First-principles data

When LiRu2B2 (P4/mbm) is calculated with PBEsol, the volume of the conventional unit cell (Z = 2) is 94.58 Å³.
We ran HSE06 on K2 Se2 Zn1 (Immm, orthorhombic) and found that its volume of the conventional unit cell (10 atoms) is 287.9 Å³.
We ran r2SCAN+D3(BJ) on O2 Si1 (P2₁, monoclinic) and found that its volume of the conventional unit cell is 173.0 Å³ and its number of formula units Z is 4.
When Pb2GeO4 (I4/mmm) is calculated with HSE06, the volume of the conventional unit cell (Z = 2) is 190.7 Å³ and the volume per atom is 13.62 Å³.